Simulation summary

With LDA, we obtain for Ti$_{2}$FeIrCo$_{2}$Al$_{2}$ (space group #115) (remark: doubtful: it includes the strain energy of another functional's geometry) a ΔE$_{f}$ of -0.7 eV atom⁻¹.

Calculations on VO$_{2}$ (space group #15) with r2SCAN+U yield a spontaneous polarization of 0.0 μC/cm².

Calculations on conduction-band electrons in CaAlH$_{5}$ (space group #14) with r2SCAN + spin-orbit coupling yield a Seebeck coefficient S at T = 900 K and doping concentration 1e+18 cm⁻³ of -602 μV/K, a Seebeck coefficient S at T = 900 K and doping concentration 1e+19 cm⁻³ of -405 μV/K and a Seebeck coefficient S at T = 900 K and doping concentration 1e+20 cm⁻³ of -213 μV/K.

Calculations on a neutral Si vacancy in SrMgSi (space group #62) (μ_Si at the Si-rich limit) with r²SCAN yield a defect formation energy (no ionic relaxation) of 2.66 eV and a change in total magnetic moment of 1.8 μB.

Calculations on conduction-band electrons in CuGaTeSe (space group #160) with r2SCAN + spin-orbit coupling (remark: The undoped crystal's own electrons and holes change the coefficient by 10 μV/K or more up to 10²¹ per cm³ at 300 K, up to 10²¹ at 600 K and up to 10²¹ at 900 K, and the second set's often at heavier doping and lower temperature too. Those values hang on the overlap, and on giving electrons and holes the same relaxation time. r2SCAN can close a real gap. HSE06 gives these bands no gap) yield a Seebeck coefficient S at T = 900 K and doping concentration 1e+18 cm⁻³ of -61 μV/K, a Seebeck coefficient S at T = 900 K and doping concentration 1e+19 cm⁻³ of -61 μV/K, a Seebeck coefficient S at T = 900 K and doping concentration 1e+20 cm⁻³ of -65 μV/K and a Seebeck coefficient S at T = 900 K and doping concentration 1e+21 cm⁻³ of -75 μV/K.

With SevenNet-0 (machine-learned potential), we obtain for Ga$_{6}$P$_{2}$As$_{3}$Sb (space group #115) (+3% biaxial strain parallel to (001)) a strain energy E$_{s}$ of 10.87 meV/atom and a half-trace of the in-plane stress tensor (compression negative) of 2.418 GPa.

With r²SCAN, we obtain for Y$_{2}$W$_{3}$Si$_{4}$ (space group #14) an electron occupation of the 4d subshell per yttrium atom of 2.4, a barycentre of the filled part of the Y 4d band referenced to the Fermi energy of -3.15 eV, an electron occupation of the 5d subshell per tungsten atom of 5.2, a barycentre of the filled part of the W 5d band referenced to the Fermi energy of -2.87 eV, an electron occupation of the 3p subshell per silicon atom of 2.8 and a barycentre of the filled part of the Si 3p band referenced to the Fermi energy of -3.93 eV.

With r²SCAN, we obtain for ordered Ba$_{0.5}$Sr$_{0.5}$Pd (space group #26) an ε$_{1}$ at 633 nm of -0.02 and an imaginary relative permittivity (2nk) at 633 nm of 10.